First-principles data

Q: What does r2SCAN give for ordered Zr₀.₅Ti₁.₅Ge in I4mm, No. 107?
A: The plasma energy is 2.87 eV, the root-mean-square Fermi velocity is 3.20 ×10⁵ m/s, the product of electrical resistivity ρ and carrier mean free path λ is 20.8 ×10⁻¹⁶ Ω m², the ħω_p,min is 1.75 eV, the largest principal plasma frequency is 3.29 eV and the ρ0λ along the best axis is 16.4 ×10⁻¹⁶ Ω m².

Q: What does r2SCAN give for HfBeSi in P63/mmc?
A: The plasma energy is 2.80 eV, the root-mean-square Fermi velocity is 6.11 ×10⁵ m/s, the product of electrical resistivity ρ and carrier mean free path λ is 41.0 ×10⁻¹⁶ Ω m², the ħω_p,min is 2.79 eV, the largest principal plasma frequency is 2.81 eV and the ρ0λ along the best axis is 40.1 ×10⁻¹⁶ Ω m².

Task: estimate the r2SCAN result for HfNiCu in Cmmm, No. 65.
Answer: plasma energy 4.13 eV, root-mean-square Fermi velocity 5.24 ×10⁵ m/s, product of electrical resistivity ρ and carrier mean free path λ 16.0 ×10⁻¹⁶ Ω m², ħω_p,min 3.53 eV, largest principal plasma frequency 4.51 eV and ρ0λ along the best axis 14.5 ×10⁻¹⁶ Ω m²

Task: estimate the r2SCAN result for TiPd₅Zn₄ in P4/mmm, No. 123.
Answer: plasma energy 4.90 eV, root-mean-square Fermi velocity 5.99 ×10⁵ m/s, product of electrical resistivity ρ and carrier mean free path λ 13.8 ×10⁻¹⁶ Ω m², ħω_p,min 4.81 eV, largest principal plasma frequency 5.07 eV and ρ0λ along the best axis 13.1 ×10⁻¹⁶ Ω m²

Task: estimate the r2SCAN result for Ba₂AgAu₃Zn₄ in P4̄m2, No. 115.
Answer: plasma energy 4.31 eV, root-mean-square Fermi velocity 6.01 ×10⁵ m/s, product of electrical resistivity ρ and carrier mean free path λ 17.0 ×10⁻¹⁶ Ω m², ħω_p,min 3.62 eV, largest principal plasma frequency 4.61 eV and ρ0λ along the best axis 14.7 ×10⁻¹⁶ Ω m²

Q: What does r2SCAN give for MoIrZn₂ in P4mm, No. 99?
A: The plasma energy is 4.72 eV, the root-mean-square Fermi velocity is 5.83 ×10⁵ m/s, the product of electrical resistivity ρ and carrier mean free path λ is 13.6 ×10⁻¹⁶ Ω m², the ħω_p,min is 4.22 eV, the largest principal plasma frequency is 4.95 eV and the ρ0λ along the best axis is 12.2 ×10⁻¹⁶ Ω m².

Q: What does r2SCAN give for NiPdTe in Pnma, No. 62?
A: The plasma energy is 3.54 eV, the root-mean-square Fermi velocity is 3.98 ×10⁵ m/s, the product of electrical resistivity ρ and carrier mean free path λ is 17.5 ×10⁻¹⁶ Ω m², the ħω_p,min is 3.08 eV, the largest principal plasma frequency is 4.29 eV and the ρ0λ along the best axis is 12.9 ×10⁻¹⁶ Ω m².

Task: estimate the r2SCAN result for Ni₆Ge₂P in P6̄2m, No. 189.
Answer: plasma energy 3.90 eV, root-mean-square Fermi velocity 5.59 ×10⁵ m/s, product of electrical resistivity ρ and carrier mean free path λ 18.9 ×10⁻¹⁶ Ω m², ħω_p,min 3.49 eV, largest principal plasma frequency 4.09 eV and ρ0λ along the best axis 16.6 ×10⁻¹⁶ Ω m²

Q: What does r2SCAN give for Cu₁₅Zn₄Ge in P4/mmm, No. 123?
A: The plasma energy is 7.40 eV, the root-mean-square Fermi velocity is 9.39 ×10⁵ m/s, the product of electrical resistivity ρ and carrier mean free path λ is 8.73 ×10⁻¹⁶ Ω m², the ħω_p,min is 7.07 eV, the largest principal plasma frequency is 7.56 eV and the ρ0λ along the best axis is 8.34 ×10⁻¹⁶ Ω m².

Q: What does r2SCAN+rVV10 give for Sr₂Pd₄Bi₃Sb in P4̄m2, No. 115?
A: The plasma energy is 3.70 eV, the root-mean-square Fermi velocity is 5.37 ×10⁵ m/s, the product of electrical resistivity ρ and carrier mean free path λ is 21.5 ×10⁻¹⁶ Ω m², the ħω_p,min is 2.11 eV, the largest principal plasma frequency is 4.28 eV and the ρ0λ along the best axis is 16.6 ×10⁻¹⁶ Ω m².

Q: What does r2SCAN give for CaAu₉Al₂ in I4₁/amd, No. 141?
A: The plasma energy is 4.57 eV, the root-mean-square Fermi velocity is 6.74 ×10⁵ m/s, the product of electrical resistivity ρ and carrier mean free path λ is 17.1 ×10⁻¹⁶ Ω m², the ħω_p,min is 4.37 eV, the largest principal plasma frequency is 4.94 eV and the ρ0λ along the best axis is 15.2 ×10⁻¹⁶ Ω m².

Task: estimate the r2SCAN result for YSc3Pd2 in Pmc21.
Answer: plasma energy 1.93 eV, root-mean-square Fermi velocity 1.72 ×10⁵ m/s, product of electrical resistivity ρ and carrier mean free path λ 24.1 ×10⁻¹⁶ Ω m², ħω_p,min 1.48 eV, largest principal plasma frequency 2.35 eV and ρ0λ along the best axis 17.2 ×10⁻¹⁶ Ω m²

Task: estimate the r2SCAN result for Ni₃AsSe in Pmc2₁, No. 26.
Answer: plasma energy 3.29 eV, root-mean-square Fermi velocity 2.83 ×10⁵ m/s, product of electrical resistivity ρ and carrier mean free path λ 14.5 ×10⁻¹⁶ Ω m², ħω_p,min 2.29 eV, largest principal plasma frequency 4.37 eV and ρ0λ along the best axis 8.93 ×10⁻¹⁶ Ω m²

Q: What does r2SCAN give for CaRh₂GaSi in P4/nmm, No. 129?
A: The plasma energy is 4.51 eV, the root-mean-square Fermi velocity is 6.39 ×10⁵ m/s, the product of electrical resistivity ρ and carrier mean free path λ is 16.0 ×10⁻¹⁶ Ω m², the ħω_p,min is 3.94 eV, the largest principal plasma frequency is 4.77 eV and the ρ0λ along the best axis is 13.9 ×10⁻¹⁶ Ω m².

Q: What does r2SCAN give for RuCuGa₂ in Cmme, No. 67?
A: The plasma energy is 2.94 eV, the root-mean-square Fermi velocity is 3.82 ×10⁵ m/s, the product of electrical resistivity ρ and carrier mean free path λ is 23.4 ×10⁻¹⁶ Ω m², the ħω_p,min is 2.65 eV, the largest principal plasma frequency is 3.31 eV and the ρ0λ along the best axis is 17.9 ×10⁻¹⁶ Ω m².

Task: estimate the r2SCAN result for Na₂U₂ZrS₆ in C2/m, No. 12.
Answer: plasma energy 0.66 eV, root-mean-square Fermi velocity 2.09 ×10⁵ m/s, product of electrical resistivity ρ and carrier mean free path λ 274 ×10⁻¹⁶ Ω m², ħω_p,min 0.24 eV, largest principal plasma frequency 0.81 eV and ρ0λ along the best axis 183 ×10⁻¹⁶ Ω m²

Task: estimate the r2SCAN+rVV10 result for Ag₂AuSbSe₄ in I4̄, No. 82.
Answer: plasma energy 0.25 eV and root-mean-square Fermi velocity 2.27 ×10⁵ m/s

Task: estimate the r2SCAN result for La3Zn2Al in P-3m1.
Answer: plasma energy 3.00 eV, root-mean-square Fermi velocity 2.98 ×10⁵ m/s, product of electrical resistivity ρ and carrier mean free path λ 19.4 ×10⁻¹⁶ Ω m², ħω_p,min 2.95 eV, largest principal plasma frequency 3.03 eV and ρ0λ along the best axis 18.6 ×10⁻¹⁶ Ω m²

Task: estimate the r2SCAN result for SrTiNiP₂ in I4̄m2, No. 119.
Answer: plasma energy 0.39 eV, root-mean-square Fermi velocity 1.26 ×10⁵ m/s, product of electrical resistivity ρ and carrier mean free path λ 451 ×10⁻¹⁶ Ω m², ħω_p,min 0.34 eV, largest principal plasma frequency 0.46 eV and ρ0λ along the best axis 319 ×10⁻¹⁶ Ω m²

Task: estimate the r2SCAN result for Zn₂In₂Ga₃ in C2/m, No. 12.
Answer: plasma energy 8.74 eV, root-mean-square Fermi velocity 12.6 ×10⁵ m/s, product of electrical resistivity ρ and carrier mean free path λ 8.58 ×10⁻¹⁶ Ω m², ħω_p,min 7.47 eV, largest principal plasma frequency 9.56 eV and ρ0λ along the best axis 7.40 ×10⁻¹⁶ Ω m²

Task: estimate the r2SCAN result for MgNbPd₂ in P4/mmm, No. 123.
Answer: plasma energy 5.23 eV, root-mean-square Fermi velocity 5.96 ×10⁵ m/s, product of electrical resistivity ρ and carrier mean free path λ 11.5 ×10⁻¹⁶ Ω m², ħω_p,min 4.82 eV, largest principal plasma frequency 5.42 eV and ρ0λ along the best axis 10.3 ×10⁻¹⁶ Ω m²

Q: What does r2SCAN give for Ag₅Al₄ in P1̄, No. 2?
A: The plasma energy is 5.92 eV, the root-mean-square Fermi velocity is 10.7 ×10⁵ m/s, the product of electrical resistivity ρ and carrier mean free path λ is 16.2 ×10⁻¹⁶ Ω m², the ħω_p,min is 5.64 eV, the largest principal plasma frequency is 6.30 eV and the ρ0λ along the best axis is 15.2 ×10⁻¹⁶ Ω m².

Task: estimate the r2SCAN result for Ca3Pt9GeB2 in P-3m1.
Answer: plasma energy 3.56 eV, root-mean-square Fermi velocity 5.69 ×10⁵ m/s, product of electrical resistivity ρ and carrier mean free path λ 23.8 ×10⁻¹⁶ Ω m², ħω_p,min 3.45 eV, largest principal plasma frequency 3.77 eV and ρ0λ along the best axis 22.9 ×10⁻¹⁶ Ω m²

Q: What does r2SCAN give for Rb₃LiHg₂F₉ in P3̄m1, No. 164?
A: The plasma energy is 0.87 eV, the root-mean-square Fermi velocity is 1.77 ×10⁵ m/s, the product of electrical resistivity ρ and carrier mean free path λ is 122 ×10⁻¹⁶ Ω m², the ħω_p,min is 0.49 eV, the largest principal plasma frequency is 1.01 eV and the ρ0λ along the best axis is 93.7 ×10⁻¹⁶ Ω m².